Calculated properties

| crystal | symmetry | theory | thermal expansion along c at 300 K by a learned potential [10⁻⁶/K] |
|---|---|---|---|
| ordered Mg0.5Hg0.5Te | No. 122 | a learned potential, quasi-harmonic to first order, on a structure that the potential relaxed and DFT didn't | 2.8 |
| ordered ScIn0.5Al0.5 | No. 225 | a learned potential, quasi-harmonic to first order, on a structure that the potential relaxed and DFT didn't | 14.9 |
| PdLuAs | No. 189 | a learned potential, quasi-harmonic to first order, on a structure that the potential relaxed and DFT didn't | 9.9 |
| Nb2Lu3C5 | No. 166 | a learned potential, quasi-harmonic to first order, on a structure that the potential relaxed and DFT didn't | 7.6 |